| formula | symmetry | functional | result |
|---|---|---|---|
| TaRuNiCu | I4̄m2 | r²SCAN-L | unit-cell volume (Z = 2) 108.7 Å³ |
| AlB₃AsSb₃ | Pmm2 | PET-OMAD-S (machine-learned potential) | cell volume V 152.9 Å³; number of atoms in the cell 8 |
| Hf4BN3 | R-3m | r²SCAN+rVV10 | unit cell volume (hexagonal axes, Z = 3) 290.6 Å³; volume per atom 12.11 Å³ |
| AgPO₂ | P4mm | PBE+D3(BJ) | cell volume V (4 atoms) 48.88 Å³ |
| Hf₂ZrNi₄Si₄ | Immm | r2SCAN | unit cell volume (Z = 2) 306.5 Å³ |
| MgSn₂SSe₂ | P3̄m1 | r2SCAN | unit-cell volume (Z = 1) 145.9 Å³ |
| ZrNbSn₂Sb₂ | P4mm | r2SCAN | cell volume V 137.8 Å³; number of formula units Z 1 |
| Ti2MoRh | Pm-3m | vdW-DF3-opt1 | unit cell volume 237.6 Å³; number of atoms in the cell 16 |
| Cr₃V₂Si₃ | Ibam | PBE | cell volume V (Z = 4) 392.6 Å³; volume per atom 12.27 Å³ |
| TiNbMoZn | P4mm | PET-OMat-S (machine-learned potential) | volume of the conventional unit cell (4 atoms) 65.24 Å³ |
| Cs2Rb2NiPdSe4 | Pmm2 | PET-OMat-S (machine-learned potential) | unit-cell volume 313.0 Å³; number of formula units Z 1 |
| Cs₂MgCrF₆ | P4/mmm | r²SCAN+U | unit cell volume (10 atoms) 154.6 Å³ |